At the DFT (r2SCAN) level, hexagonal Ti4ZnInO2 (P-6m2, No. 187) shows a DOS at EF of 0.64 per eV per atom.
At the DFT (r2SCAN) level, tetragonal Ga3Ge (I4/mmm, No. 139) shows a L* value of 95, an a* coordinate in CIELAB color space of -1, a CIELAB yellow-blue coordinate b* of -1 and a C* (CIELAB color) of 1.
At the DFT (r2SCAN) level, Y3ZnAl2 (P4/mmm) shows an average interband ε₂ between 800 and 2500 nm of 20.
At the r²SCAN+rVV10 level, Ge–Sb–Te–Se glass (45 at.% Ge, 17 at.% Sb, 10 at.% Te and 28 at.% Se) (remark: a learned potential made the glass; this method failed its lab check; its conductivities tend to be low) shows a thermal conductivity (Allen-Feldman, 100 K) of 0.164 W/(m K), a thermal conductivity (Allen-Feldman, 150 K) of 0.174 W/(m K), a thermal conductivity (Allen-Feldman, 200 K) of 0.178 W/(m K), a thermal conductivity (Allen-Feldman, 250 K) of 0.180 W/(m K), a thermal conductivity (Allen-Feldman, 400 K) of 0.182 W/(m K) and a thermal conductivity (Allen-Feldman, 500 K) of 0.183 W/(m K).
According to DFT (r2SCAN), trirutile Ta2VO6 has a mass per unit volume of 8.15 g/cc, an E_hull (compound itself excluded from the hull) of -46 meV/atom and an atomisation energy per atom of 7.15 eV/atom.
According to r²SCAN + spin-orbit coupling, mobile holes (h⁺) in hexagonal Ru2B3 (P63/mmc, No. 194) (remark: The undoped crystal's own electrons and holes change the coefficient by 10 μV/K or more up to 10²¹ per cm³ at 300 K, up to 10²¹ at 600 K and up to 10²¹ at 900 K, and the second set's often at heavier doping and lower temperature too. Those values hang on the overlap, and on giving electrons and holes the same relaxation time. r2SCAN can close a real gap) has a Seebeck coefficient at 600 K and a carrier concentration of 1e+21 cm⁻³ of 4 μV K⁻¹.
According to r²SCAN+rVV10, thortveitite-type In2Si2O7(010) with a B20 PdGa(100) overlayer has a minimum distance across the interface d_min of 1.86 angstrom and an interface dipole of -0.04 eV.
At the HSE06 + spin-orbit coupling level, tetragonal HfH2 shows an intrinsic carrier density at 300 K of 1.3e+21 per cm³, an intrinsic carrier density at 600 K of 1.4e+21 per cm³ and an intrinsic carrier density at 900 K of 1.5e+21 per cm³.
At the r²SCAN+rVV10 level, tetragonal SrLa2AlN (P4/mmm, No. 123) shows an elastic constant C11 of 122 GPa, an elastic constant C12 of 44.6 GPa, an elastic constant C13 of 28.6 GPa, an elastic constant C33 of 109 GPa, an elastic constant C44 of 38.1 GPa and an elastic constant C66 of 44.8 GPa.
According to HSE06 + spin-orbit coupling, rhombohedral Zn3In2Te6 (R3, No. 146) has an undoped electrical conductivity over relaxation time along the a axis at 900 K of 0.0019 ×10¹⁸ per Ω m s and an undoped conductivity σ along lattice vector c divided by scattering time τ at 900 K of 0.0012 ×10¹⁸ per Ω m s.
According to DFT (r2SCAN), tetragonal NbPd12In3 (P4/mmm, No. 123) has a DOS at EF of 0.35 per eV per atom.
According to r²SCAN+SOC, full-Heusler ScPd2Sn (+1% uniaxial deformation along [001]) has a density of states N(E) averaged over approximately EF ± 0.2 eV of 0.448 states/eV per atom and an average vF of 5.236 10⁵ m/s.
According to r²SCAN+rVV10, orthorhombic Y5GaBi2 (Pbam, No. 55) has an enthalpy of formation of -0.79 eV/atom.
At the DFT (r2SCAN) level, monoclinic Cd2P3I (C2/c, No. 15) shows a dimensionless Fröhlich coupling strength for electrons of 0.841, a polaronic binding energy of a conduction electron of 12 meV, a polaron-renormalized electron effective mass of 0.34 m_e, a hole Fröhlich coupling constant of 1.17, a stabilisation energy of the hole polaron of 17 meV and a hole effective mass including the polaron correction of 0.70 m_e.
According to DFT (r2SCAN), monoclinic ordered Li3Mg1.5Zn0.5 (P21/m, No. 11) has a Zn 3d PDOS at EF (states/eV/Zn atom) of 0.003.
According to r²SCAN+rVV10 shifted to the HSE06 gap, monoclinic KNaMg2Cl6 (C2/c, No. 15) has a direct absorption onset at α = 1 μm⁻¹ of 6.38 eV, a calculated absorption onset energy minus bandgap of 0.32 eV, a direct absorption onset at α = 10 μm⁻¹ of 7.37 eV, an α at 589 nm (direct transitions only) of 0.00 per μm and a photovoltaic efficiency limit of a 0.5 μm film from direct optical transitions of 0.0 %.
At the r²SCAN shifted to the HSE06 gap level, monoclinic NpTaO6 (C2/m, No. 12) shows a refractive index n (λ → ∞) of 2.38, an optical dielectric constant of 5.68, an index of refraction at 589 nm of 2.56, a static electronic birefringence of 0.022, a refractive-index anisotropy at 589 nm of 0.032 and a direct absorption onset at α = 1 μm⁻¹ of 3.24 eV.
At the HSE06 + spin-orbit coupling level, conduction electrons in rhombohedral CaZn3(CO3)4 (R32, No. 155) shows a Seebeck coefficient at 600 K and a carrier concentration of 1e+18 cm⁻³ of -650 μV K⁻¹, a Seebeck coefficient at 600 K and a carrier concentration of 1e+19 cm⁻³ of -452 μV K⁻¹, a Seebeck coefficient at 600 K and a carrier concentration of 1e+20 cm⁻³ of -259 μV K⁻¹ and a Seebeck coefficient at 600 K and a carrier concentration of 1e+21 cm⁻³ of -99 μV K⁻¹.
According to SevenNet-l3i5 (machine-learned potential), HfTi3N2 (Amm2) has a lowest zone-center optical phonon frequency (negative if imaginary) of -34.11 1/cm.
According to r²SCAN+rVV10, tetragonal Ti3Cu2Al (P4/mmm, No. 123) has an enthalpy of formation of -0.19 eV/atom.
At the r²SCAN+rVV10 level, tetragonal KMgSb (P4/nmm, No. 129) (at a temperature of 300 K) shows a phononic part of the thermal conductivity for heat flow along the crystallographic a axis of 5.4 W/(m K), a b-axis lattice thermal conductivity of 5.4 W/(m K) and a phonon thermal conductivity parallel to c of 1.9 W/(m K).
According to r²SCAN+rVV10, CuZn(110) on Ta-ended TaN(0001) (ε-TaN structure) has an interfacial cleavage energy of 4.98 J/m², a work of adhesion (capped at twice the metal surface energy) of 3.23 J/m², a wetting angle of 0 degrees and a vertical distance across the interface of 2.01 angstrom.
According to r²SCAN+rVV10, tetragonal Sc5Sb4Te (I4/m, No. 87) has a L* value of 71, an a* coordinate in CIELAB color space of -1, a CIELAB yellow-blue coordinate b* of 0.00 and a C* (CIELAB color) of 1.
According to hybrid DFT (HSE06), monoclinic MgZn3SSe3 (Cm, No. 8) has a lowest zone-center optical phonon frequency (negative if imaginary) of 59.00 1/cm.
According to DFT (r2SCAN), orthorhombic Dy2Ni2In (Cmmm, No. 65) has a shear modulus G of 39.5 GPa, a Young modulus of 103 GPa, a transverse contraction ratio of 0.30, a mass per unit volume of 9.24 g/cc, an inverse volume compressibility of 85.5 GPa and an A^U of 0.83.
According to r²SCAN+rVV10 and r²SCAN, tetragonal ordered MgTe0.8S0.2 (I-4m2, No. 119) (remark: signs depend on the cell's orientation) has a piezoelectric strain constant d15 of -9.3 pC/N and a piezoelectric strain constant d31 of -5.4 pC/N.
At the DFT (r2SCAN) level, trigonal Fe4NiPt (P3m1, No. 156) shows a magnetic moment per atom of 2.19 μB per atom.
According to r²SCAN+U, MnIn2F8 (C2/m) has an elastic constant C11 of 200 GPa, an elastic constant C12 of 63.4 GPa, an elastic constant C13 of 86.6 GPa, an elastic constant C22 of 176 GPa, an elastic constant C23 of 40.9 GPa and an elastic constant C33 of 83.7 GPa.
At the DFT (r2SCAN) level, orthorhombic La4O3Br4 (Pmm2, No. 25) shows a Br 4p orbital occupancy per atom of 5.4 and an occupied Br 4p band center relative to the valence band maximum of -5.16 eV.
According to hybrid DFT (HSE06), W2SiGe (P2/m) has a volume per atom of 14.8 Å³ per atom.
According to DFT (r2SCAN), the (001) surface of tetragonal FePt2Be (P4/mmm, No. 123) has a work function Φ of 4.47 eV.
According to HSE06 + spin-orbit coupling, conduction electrons in orthorhombic Ge3Te2Se (Pmmn, No. 59) has a Seebeck coefficient at 600 K and a carrier concentration of 1e+18 cm⁻³ of -394 μV K⁻¹, a Seebeck coefficient at 600 K and a carrier concentration of 1e+19 cm⁻³ of -438 μV K⁻¹, a Seebeck coefficient at 600 K and a carrier concentration of 1e+20 cm⁻³ of -266 μV K⁻¹ and a Seebeck coefficient at 600 K and a carrier concentration of 1e+21 cm⁻³ of -131 μV K⁻¹.